First-principles data

DFT (r2SCAN) gives AgZn$_{2}$AlS$_{4}$ (space group I$\bar{4}$) a magnetic moment of 0.00 μB/formula unit.

DFT (r2SCAN) predicts that Gd2Hg (space group I4/mmm) has a total spin moment of 16.13 μB/formula unit.

rev-vdW-DF2+SOC gives CoNiCl6 (space group P-31m) (remark: another spin order may be lower) a total spin moment of 1.00 μB per formula unit.

DFT (r2SCAN) predicts that Na$_{2}$TiO$_{3}$ (space group C2/c) has a total magnetic moment of 0.00 μB per formula unit.

DFT (r2SCAN) gives TiV2B4 (space group Immm) a total spin moment per formula unit of 0.00 μB.

DFT (LDA) predicts that HfCo$_{2}$Au (space group P4/mmm) has a net magnetic moment of 0.79 μB/formula unit.

PBEsol+U gives BaSr$_{2}$NiSi$_{2}$O$_{8}$ (space group P$\bar{3}$m1) (remark: another spin order may be lower) a magnetic moment per formula unit of 2.00 μB.

hybrid DFT (HSE06) gives Sr$_{3}$Lu$_{9}$O$_{15}$N (space group Pm) a total spin moment per formula unit of 0.00 μB.

r²SCAN+U+rVV10 gives Li$_{2}$MnI$_{5}$ (space group Cm) a total spin moment of 0.00 μB/formula unit.

DFT (r2SCAN) gives Ra$_{2}$EuUO$_{6}$ (space group P2$_{1}$/c) a total spin moment of 7.0 μB per formula unit.

DFT (r2SCAN) gives LaAg$_{2}$Ga$_{3}$ (space group P6/mmm) a magnetic moment per formula unit of 0.00 μB.

DFT (LDA) predicts that WCoGe (space group P$\bar{6}$2m) (remark: another spin order may be lower) has a total spin moment of 0.53 μB per formula unit.

DFT (r2SCAN) predicts that CuSbF$_{5}$ (space group P2$_{1}$) has a magnetic moment per formula unit of 0.00 μB.

r²SCAN+rVV10 predicts that MnNi2Zn4 (space group R-3m) (remark: another spin order may be lower) has a magnetic moment of 4.48 μB per formula unit.

DFT (r2SCAN) predicts that BaMgMoO$_{5}$ (space group P$\bar{1}$) has a total magnetic moment of 0.00 μB/formula unit.

DFT (PBE) gives AgLaMn$_{2}$O$_{6}$ (space group Imma) a total magnetic moment of 0.00 μB per formula unit.

r²SCAN+rVV10 predicts that Nd(HCO$_{2}$)$_{3}$ (space group R3m) (remark: 4f moments left out) has a total spin moment per formula unit of 0.00 μB.

r²SCAN+U predicts that InTi$_{2}$RuO$_{5}$ (space group P2$_{1}$/m) has a total magnetic moment per formula unit of 0.00 μB.

DFT (r2SCAN) gives BaGeN2 (space group Cmce) a net moment per formula unit of 0.00 μB.

DFT (r2SCAN) predicts that AgBi2MgO6 (space group R3) (remark: the magnetic order is undecided) has a total magnetic moment of 0.77 μB per formula unit.

HSEsol predicts that SrCoNiP2 (space group I-4m2) (remark: other calculations of this phase find no net moment) has a net moment per formula unit of 1.84 μB.

DFT (LDA) predicts that corundum V$_{2}$O$_{3}$ (remark: other calculations of this phase find no net moment) has a magnetic moment of 2.12 μB per formula unit.

DFT (r2SCAN) predicts that CoPd (space group P$\bar{3}$m1) has a total magnetic moment of 2.26 μB/formula unit.

r²SCAN+U gives MnFeIn$_{2}$O$_{6}$ (space group R3m) a magnetic moment of 0.00 μB per formula unit.

DFT (PBEsol) predicts that V$_{2}$PdAu$_{5}$ (space group I4/mmm) (remark: another spin order may be lower) has a magnetic moment of 6.53 μB per formula unit.

DFT (r2SCAN) gives xenotime YPO$_{4}$ a magnetic moment of 0.00 μB per formula unit.

DFT (r2SCAN) gives Li$_{4}$NCl (space group R$\bar{3}$m) a net moment of 0.00 μB/formula unit.

DFT (r2SCAN) predicts that LaYSn$_{2}$O$_{7}$ (space group Imma) has a net magnetic moment of 0.00 μB/formula unit.

DFT (r2SCAN) gives Hf$_{5}$GaAs$_{3}$ (space group P6$_{3}$/mcm) a net magnetic moment of 0.00 μB per formula unit.

rev-vdW-DF2 gives Rb$_{3}$PSe$_{4}$ (space group I$\bar{4}$3m) a total spin moment per formula unit of 0.00 μB.

DFT (r2SCAN) predicts that Hf4Zr6Co9AuSn2Bi8 (space group P-4) has a magnetic moment of 0.00 μB/formula unit.

DFT (PBEsol) gives Ba$_{4}$Bi$_{3}$HgO$_{12}$ (space group R$\bar{3}$c) a total magnetic moment of 0.00 μB/formula unit.